First-principles data

Crystal; Symmetry; Functional; Result
Yb7Ni4Sn13; P4/m; DFT-r2SCAN; "Sn 5s orbital occupancy per atom 1.3; mean energy of the filled tin 5s states measured from the Fermi level -7.54 eV; Sn 5p orbital occupancy per atom 2.7; mean energy of the filled tin 5p states measured from the Fermi level -2.87 eV"
Mg3Sn4; R-3m; DFT-r2SCAN; "Sn 5s orbital occupancy per atom 1.8; mean energy of the filled tin 5s states measured from the Fermi level -7.05 eV; Sn 5p orbital occupancy per atom 3.1; mean energy of the filled tin 5p states measured from the Fermi level -2.82 eV"
K4SbBr; C2/c; r2SCAN+rVV10; "Br 4p orbital occupancy per atom 5.8; centre of gravity of the occupied Br 4p states with respect to the top of the valence band -4.23 eV"
Tl2V5O13; I4mm; r2SCAN+U; "Tl 6s orbital occupancy per atom 1.9; centre of gravity of the occupied Tl 6s states with respect to the top of the valence band -3.70 eV; Tl 6p orbital occupancy per atom 0.4; centre of gravity of the occupied Tl 6p states with respect to the top of the valence band -4.40 eV; V 3d orbital occupancy per atom 2.9; centre of gravity of the occupied V 3d states with respect to the top of the valence band -4.60 eV"
Pd5SbSe2; I4/mmm; r2SCAN+rVV10; "Pd 4d orbital occupancy per atom 9.2; mean energy of the filled palladium 4d states measured from the Fermi level -3.29 eV; Sb 5s orbital occupancy per atom 1.6; mean energy of the filled antimony 5s states measured from the Fermi level -10.20 eV; Sb 5p orbital occupancy per atom 3.1; mean energy of the filled antimony 5p states measured from the Fermi level -5.11 eV"
WMnIr6; P4/mmm; DFT-r2SCAN; "W 5d orbital occupancy per atom 4.8; mean energy of the filled tungsten 5d states measured from the Fermi level -3.88 eV; Mn 3d orbital occupancy per atom 5.5; mean energy of the filled manganese 3d states measured from the Fermi level -2.92 eV; Ir 5d orbital occupancy per atom 7.9; mean energy of the filled iridium 5d states measured from the Fermi level -3.59 eV"
MnHf(SO4)3; R3c; r2SCAN+U; "Mn 3d orbital occupancy per atom 5.1; centre of gravity of the occupied Mn 3d states with respect to the top of the valence band -1.45 eV; Hf 5d orbital occupancy per atom 1.7; centre of gravity of the occupied Hf 5d states with respect to the top of the valence band -5.74 eV; S 3p orbital occupancy per atom 1.2; centre of gravity of the occupied S 3p states with respect to the top of the valence band -7.26 eV"
Sc3Ru2PtGa3; P-62m; DFT-r2SCAN; "Ga 4s orbital occupancy per atom 1.2; mean energy of the filled gallium 4s states measured from the Fermi level -6.77 eV; Ga 4p orbital occupancy per atom 2.2; mean energy of the filled gallium 4p states measured from the Fermi level -3.09 eV"
Ag2PdPt3S8; P2/m; DFT-r2SCAN; "S 3p orbital occupancy per atom 4.5; centre of gravity of the occupied S 3p states with respect to the top of the valence band -3.75 eV"
TiTaPt2; P4/mmm; DFT-r2SCAN; "Ti 3d orbital occupancy per atom 2.9; mean energy of the filled titanium 3d states measured from the Fermi level -1.90 eV; Ta 5d orbital occupancy per atom 4.0; mean energy of the filled tantalum 5d states measured from the Fermi level -2.70 eV; Pt 5d orbital occupancy per atom 8.8; mean energy of the filled platinum 5d states measured from the Fermi level -4.32 eV"
Ca2La3Sb3O14; R-3m; DFT-r2SCAN; "Sb 5p orbital occupancy per atom 1.1; centre of gravity of the occupied Sb 5p states with respect to the top of the valence band -4.07 eV; O 2p orbital occupancy per atom 5.0; centre of gravity of the occupied O 2p states with respect to the top of the valence band -1.59 eV"
LaPtGe2; Immm; DFT-r2SCAN; "La 5d orbital occupancy per atom 2.2; mean energy of the filled lanthanum 5d states measured from the Fermi level -2.94 eV; La 4f orbital occupancy per atom 0.2; mean energy of the filled lanthanum 4f states measured from the Fermi level -2.01 eV; Pt 5d orbital occupancy per atom 8.9; mean energy of the filled platinum 5d states measured from the Fermi level -3.96 eV"